Simulation summary

BEEF-vdW predicts that LaY₂RhAl₃Si₂ [Amm2, #38] (compare: mixture) has a BEEF-vdW formation energy of -0.789 eV/atom, a BEEF-vdW ensemble standard deviation of the formation energy of 0.084 eV/atom, a spread of ΔE = E − E(competing-phase mixture) of 11 meV/atom and an ensemble probability of stability against decomposition into its competing phases of 5 %.